First-principles data

Formula & Space group & Theory & Result \\
\hline
VB$_2$ & R$\bar{3}$m & r²SCAN & unit cell volume (hexagonal axes) 149.0 Å³; number of formula units Z 6 \\
Sc4AsTe3 & Cmmm & DFT-LDA & volume of the conventional unit cell (16 atoms) 362.4 Å³ \\
Li$_4$Sc$_2$O$_5$ & R3m & r²SCAN & volume of the unit cell (hexagonal axes, Z = 3) 336.9 Å³ \\
Cs$_2$VOCl$_5$ & I4mm & r²SCAN & conventional cell volume (18 atoms) 529.2 Å³; volume per atom 29.40 Å³ \\
ordered Ba$_{0.5}$Sr$_{0.5}$TiO$_3$ & Pm & GGA-PBEsol & unit cell volume 123.0 Å³; number of atoms in the cell 10 \\
RaO & P6$_3$/mmc & r²SCAN & cell volume V (4 atoms) 90.79 Å³ \\
pyrochlore Sc$_2$Si$_2$O$_7$ & Fd$\bar{3}$m & HSE & volume of the conventional unit cell (Z = 8) 796.5 Å³; volume per atom 9.051 Å³ \\
ordered Zn$_{1.5}$Cd$_{0.5}$AlPN$_4$ & P1 & HSE & unit-cell volume 172.9 Å³; number of atoms in the cell 16 \\
Bi2Te3 & Fd-3m & r²SCAN+rVV10 & volume of the unit cell (80 atoms) 3649 Å³ \\
Ag$_2$HgSnS$_2$TeSe & Cm & r²SCAN+D3(BJ) & unit cell volume 433.9 Å³; number of formula units Z 2 \\
InGaF$_6$ & R$\bar{3}$ & r²SCAN & unit cell volume (hexagonal axes) 311.6 Å³; number of formula units Z 3 \\
PtTeS & P3m1 & r²SCAN+D3(BJ) & conventional cell volume 62.48 Å³; number of formula units Z 1 \\
HgIn$_2$S$_4$ thiospinel & - & PBE+D3(BJ) & volume of the unit cell (56 atoms) 1314 Å³; volume per atom 23.47 Å³ \\
ordered Si$_{0.5}$Ge$_{0.5}$ & P$\bar{3}$m1 & GGA-PBEsol & unit cell volume 257.2 Å³; number of atoms in the cell 12; volume per atom 21.43 Å³ \\
LuPdGe & Pnma & r²SCAN & unit cell volume (12 atoms) 222.1 Å³ \\
TaTi$_5$C$_3$N$_3$ & P4mm & PET-MAD-S 1.6 (machine-learned potential) & unit cell volume 120.7 Å³; number of formula units Z 1 \\
Sr$_3$ScP$_3$ & Pnma & r²SCAN+rVV10 & cell volume (28 atoms) 774.2 Å³ \\
Pt$_3$In & I4/mmm & DFT-LDA & unit cell volume (8 atoms) 126.6 Å³; volume per atom 15.83 Å³ \\
Zn2HgO3 & C2/m & r²SCAN & unit cell volume (12 atoms) 144.3 Å³ \\
RuCoNiSi6 & P3m1 & GGA-PBE & cell volume (9 atoms) 124.0 Å³ \\
TaNb$_3$C$_2$N$_2$ & P3m1 & GGA-PBEsol & volume of the conventional unit cell 87.69 Å³; number of formula units Z 1 \\
YGaN$_2$ & P3m1 & revPBE & unit cell volume 62.20 Å³; number of atoms in the cell 4; volume per atom 15.55 Å³ \\
TaNb$_3$N$_5$ & Cm & r²SCAN & cell volume 202.6 Å³; number of formula units Z 2 \\
La3Zn2Ge4 & C2/m & r²SCAN & volume of the conventional unit cell (18 atoms) 414.7 Å³ \\